Simulation summary

formula & symmetry & system & method & remark & calculated band gap [eV] \\
\hline
Ti3HfO & Pm-3m & - & HSE & - & 0.0 \\
C$_{10}$H$_{16}$N$_4$Se$_3$ & P2$_1$, monoclinic & - & HSE & - & 3.1 \\
CoNbF6 & I4/m & - & r2SCAN+U & - & 2.8 \\
P4 Rh4 Y3 & Immm, orthorhombic & - & r²SCAN & - & 0.0 \\
Ba1 In3 Sr2 & P4/mmm, tetragonal & (110)-oriented surface, 8.6-Å-thick slab & r²SCAN & - & 0.0 \\
Al1 Cu3 Pt4 & C2/m, monoclinic & - & HSE & - & 0.0 \\
Al2 Y1 Zn1 & Cmcm, orthorhombic & - & r²SCAN & - & 0.0 \\
Cl6 Cs1 Pd1 Sc1 & P312, trigonal & - & HSE & - & 2.6 \\
Al1 In3 S2 Si2 & C2, monoclinic & - & QSGW & - & 1.8 \\
As5 C1 Ta6 & Amm2, orthorhombic & - & GGA-PBEsol & - & 0.0 \\
NH₄F·NH₃ & #29 & - & HSE & - & 6.5 \\
Er1 K2 Tb1 Te4 & P2/m, monoclinic & - & HSE & 4f levels left out & 1.9 \\